[rev-vdW-DF2] Mo₂VSe₅Te (No. 8): unit-cell volume (Z = 2) = 378.7 Å³
[PBE] MgGeN₂ (No. 160): volume of the unit cell (hexagonal axes) = 149.2 Å³, number of atoms in the cell = 12
[PET-MAD-S 1.6 (machine-learned potential)] Cs₂Pd₂PtS₄ (No. 69): unit-cell volume (Z = 4) = 979.4 Å³
[r2SCAN] CoSn₄ (No. 68): volume of the unit cell (20 atoms) = 451.5 Å³
[HSE06] Nowotny–Juza LiMgAs: conventional cell volume = 234.2 Å³, number of formula units Z = 4, volume per atom = 19.52 Å³
[r2SCAN] Y₂Ta₄Al₃C₃ (No. 15): cell volume V (Z = 4) = 766.6 Å³
[r2SCAN+rVV10] CrAg₃ (No. 139): volume of the conventional unit cell (8 atoms) = 133.5 Å³
[r2SCAN] NaLi₃Be₂S₄ (No. 8): unit cell volume = 315.1 Å³, number of formula units Z = 2
[PET-OMat-S (machine-learned potential)] Co₆ZnGaSn₄ (No. 191): volume of the unit cell = 197.5 Å³, number of atoms in the cell = 12
[r2SCAN+U] NpTi2O6 (C2/m): unit cell volume = 223.6 Å³, number of atoms in the cell = 18
[rev-vdW-DF2] LaLuO₂Bi₂S₄ (No. 74): unit cell volume (Z = 4) = 879.7 Å³
[r2SCAN+rVV10] Ni2TiS3 (P21/m): cell volume (Z = 2) = 202.1 Å³, volume per atom = 16.84 Å³